Simulation summary

At the r2SCAN level, CmCoH6 [R-3m] shows a Cm spin moment magnitude (with SOC) of 6.29 μ_B and a total spin moment M<sub>spin</sub> with spin–orbit coupling (SOC) of 6.83 μB per formula unit.
According to r2SCAN+U+rVV10, Cs<sub>3</sub>I<sub>5</sub>Mn [I4/mcm] has an absolute value of the spin moment μ<sub>S</sub> at the Mn site (SOC included) of 4.49 μ_B and a total spin moment M<sub>spin</sub> with spin–orbit coupling (SOC) of 5.00 μB per formula unit.
According to r2SCAN, CoGa<sub>2</sub>Ir<sub>2</sub>MnTi<sub>2</sub> [P-4m2] has an absolute value of the spin moment μ<sub>S</sub> at the Mn site (SOC included) of 3.58 μ_B, an absolute value of the spin moment μ<sub>S</sub> at the Co site (SOC included) of 1.64 μ_B and a total spin moment M<sub>spin</sub> with spin–orbit coupling (SOC) of 1.81 μB per formula unit.
According to r2SCAN+U+rVV10, Hg2CoBr6 [C2/c] has an absolute value of the spin moment μ<sub>S</sub> at the Co site (SOC included) of 2.60 μ_B.
At the r2SCAN level, N<sub>2</sub>NpO<sub>2</sub>Sr<sub>2</sub> [I4/mmm] shows an absolute value of the spin moment μ<sub>S</sub> at the Np site (SOC included) of 1.09 μ_B.
According to r2SCAN, Hf4FeCo2 [R-3m] has an absolute value of the spin moment μ<sub>S</sub> at the Fe site (SOC included) of 1.01 μ_B and an absolute value of the spin moment μ<sub>S</sub> at the Co site (SOC included) of 0.91 μ_B.
According to r2SCAN+rVV10, Li2AgPuCl8 [P-1] has an absolute value of the spin moment μ<sub>S</sub> at the Ag site (SOC included) of 0.35 μ_B and an absolute value of the spin moment μ<sub>S</sub> at the Pu site (SOC included) of 3.66 μ_B.
According to r2SCAN+rVV10, Br<sub>6</sub>LiNpPb [P-31c] has an absolute value of the spin moment μ<sub>S</sub> at the Np site (SOC included) of 3.62 μ_B and a total spin moment M<sub>spin</sub> with spin–orbit coupling (SOC) of 3.88 μB per formula unit.
At the r2SCAN level, AuMnZn [I4mm] shows an absolute value of the spin moment μ<sub>S</sub> at the Mn site (SOC included) of 4.18 μ_B and a total spin moment M<sub>spin</sub> with spin–orbit coupling (SOC) of 4.39 μB per formula unit.
At the r2SCAN+U+rVV10 level, Tl2InTiBr6 [P-1] shows an absolute value of the spin moment μ<sub>S</sub> at the Ti site (SOC included) of 0.89 μ_B and a total spin moment M<sub>spin</sub> with spin–orbit coupling (SOC) of 1.00 μB per formula unit.
At the r2SCAN+U level, Ca<sub>3</sub>Ir<sub>2</sub>LaMn<sub>2</sub>O<sub>12</sub> [P1] shows an absolute value of the spin moment μ<sub>S</sub> at the Mn site (SOC included) of 3.38 μ_B, an absolute value of the spin moment μ<sub>S</sub> at the Ir site (SOC included) of 0.52 μ_B and a total spin moment M<sub>spin</sub> with spin–orbit coupling (SOC) of 5.36 μB per formula unit.
According to r2SCAN, Ir<sub>4</sub>NiP<sub>3</sub>Y<sub>2</sub> [P-4m2] has an absolute value of the spin moment μ<sub>S</sub> at the Ni site (SOC included) of 0.00 μ_B.
According to r2SCAN+U, TlCeNiF6 [P-31c] has an absolute value of the spin moment μ<sub>S</sub> at the Ce site (SOC included) of 0.93 μ_B, an absolute value of the spin moment μ<sub>S</sub> at the Ni site (SOC included) of 1.75 μ_B and a total spin moment M<sub>spin</sub> with spin–orbit coupling (SOC) of 2.99 μB per formula unit.
At the r2SCAN level, ScCoIr [Imma] shows an absolute value of the spin moment μ<sub>S</sub> at the Sc site (SOC included) of 0.15 μ_B, an absolute value of the spin moment μ<sub>S</sub> at the Co site (SOC included) of 1.83 μ_B, an absolute value of the spin moment μ<sub>S</sub> at the Ir site (SOC included) of 0.29 μ_B and a total spin moment M<sub>spin</sub> with spin–orbit coupling (SOC) of 1.78 μB per formula unit.
At the r2SCAN level, Fe<sub>2</sub>TaZn [Fm-3m] shows an absolute value of the spin moment μ<sub>S</sub> at the Fe site (SOC included) of 2.26 μ_B.
At the r2SCAN level, K3AgPu2O9 [P-3m1] shows an absolute value of the spin moment μ<sub>S</sub> at the Pu site (SOC included) of 1.17 μ_B.